Calculated properties

Sc6PdGe2 [P-62m, hexagonal] by DFT-r2SCAN => mean imaginary dielectric constant ε₂ due to interband transitions at wavelengths of 800 to 2500 nm 31